At the DFT-r2SCAN level, SrScCu10 in Pmmm shows a real relative permittivity (n² − k²) at 633 nm of -7.6 and a dielectric loss factor ε″ at 633 nm wavelength of 11.